First-principles data

## TiTa3Zr2N6 [#155]
optB86b-vdW results
mean density of states in a window of roughly ±0.4 eV centred on E_F: 0.396 states/eV per atom

## Pd2AgAl [#123]
PBEsol+SOC results
mean density of states in a window of roughly ±0.2 eV centred on E_F: 0.304 states/eV per atom
mean Fermi velocity ⟨v_F⟩: 8.585 10⁵ m/s

## ordered Mg0.5Zn0.5S [#122], under 4 GPa
r2SCAN+D3(BJ) results
one-third of the trace of the high-frequency dielectric tensor: 4.531
zero-frequency electronic refractive index (directional average): 2.129
signed birefringence (n_ε − n_ω): 0.015

## GeAsSe [Pnna], Br on Se's site, in the growth that favours it most
r2SCAN+rVV10 with HSE06 band edges results
remark: further charges may be stable
defect formation energy of the +1 charge state for E_F at the valence band edge: 0.01 eV
defect formation energy of the 0 charge state for E_F at the valence band edge: 1.52 eV
defect formation energy of the -1 charge state for E_F at the valence band edge: 3.01 eV

## CoSi2(001)/Si(001) contact with a half-monolayer Co interface layer and Sc dopant on the interfacial Co site, areal density 0.84 × 10¹⁴ cm⁻²
r²SCAN results
remark: another sort of site lies lower; the contact is strongly strained; an idealized interface; this method failed its lab check
segregation energy from bulk CoSi2: -2.32 eV

## Rb2Pt(H2O2)(CN)4 [C2/c]
r²SCAN results
hull distance: 309 meV per atom
cohesive energy (E_coh): 4.83 eV/atom
density: 3.34 g/cm3
SOC-corrected formation energy: -0.346 eV/atom

## Cd2MnTe3 [#186]
LDA results
remark: not the ground state; doubtful: it includes the strain energy of another functional's geometry
ΔH_f: -0.1 eV/atom

## MgGa2SnAs4 [#121], (101) surface plane, terminated by a half-occupied layer of Mg over As
r2SCAN+rVV10 results
γ_surf: 1.0 J/m^2

## Na4In3GaS8 [R-3m]
r²SCAN results
ΔH_f: -1.1 eV/atom

## AgLi2PS4 [I-42m], +2.25% shear strain between [100] and [001]
HSE results
remark: without LO-TO splitting
top zone-centre optical mode: 546 cm^-1

## YScNi [#12]
r²SCAN results
Y-site V_zz: -2.53 ×10²¹ V/m²
yttrium electric field gradient (EFG) asymmetry parameter: 0.75
Sc-site V_zz: 0.89 ×10²¹ V/m²
scandium electric field gradient (EFG) asymmetry parameter: 0.01
size of the Sc NMR quadrupolar coupling C_Q: 4.74 MHz
highest ν_NQR(Sc): 1.02 MHz

## AgCo2GaF8 [#65]
LDA results
remark: not the ground state
highest spin magnetic moment among all atomic sites: 2.565 μB

## Y2CuAl [#38]
r²SCAN results
net spin moment: 0.2 Bohr magnetons per atom

## Ba2LaSbO6 [#12]
r²SCAN results
electron Fröhlich coupling constant: 2.68
conduction-band polaron binding energy: 149 meV
electron-polaron mass m_pol: 1.1 m_0
mean LO phonon frequency ω_LO: 54 meV

## Sr3BiAs [Pmmn]
r2SCAN+rVV10 results
Bi-site V_zz: -23.8 ×10²¹ V/m²
bismuth electric field gradient (EFG) asymmetry parameter: 0.25
size of the Bi NMR quadrupolar coupling C_Q: 243 MHz
highest ν_NQR(Bi): 40.3 MHz
As-site V_zz: -2.23 ×10²¹ V/m²
arsenic electric field gradient (EFG) asymmetry parameter: 0.96

## BaCeSn2S6 [#26]
HSE results
theoretical bandgap energy: 0.9 eV